Q: What does RPBE give for tetragonal Bi2O2Se (#139)?
A: The cell volume is 197.1 Å³ and the number of atoms in the cell is 10.

Task: estimate the PET-OMat-S (machine-learned potential) result for cubic Sc2ZnSe4 (#227).
Answer: cell volume 1361 Å³, number of formula units Z 8 and volume per atom 24.30 Å³

Task: estimate the DFT-r2SCAN result for hexagonal Mg3PdAl3Ge2 (#189).
Answer: cell volume (9 atoms) 157.7 Å³ and volume per atom 17.52 Å³

Q: What does DFT-r2SCAN give for Ba2PtIrN2 (P42/mmc)?
A: The cell volume is 501.8 Å³ and the number of formula units Z is 4.

Task: estimate the DFT-PBEsol result for tetragonal CuTlTe2 (#122).
Answer: cell volume (16 atoms) 490.1 Å³ and volume per atom 30.63 Å³

Task: estimate the DFT (LDA) result for Ba2Sn2Se3Te3 (Cm).
Answer: cell volume 656.7 Å³ and number of formula units Z 2

Task: estimate the DFT-r2SCAN result for monoclinic Ca2VWO6 (#14).
Answer: cell volume (Z = 2) 230.6 Å³

Task: estimate the DFT-PBE result for hexagonal HfN (#194) (remark: doubtful).
Answer: cell volume 46.73 Å³ and number of formula units Z 2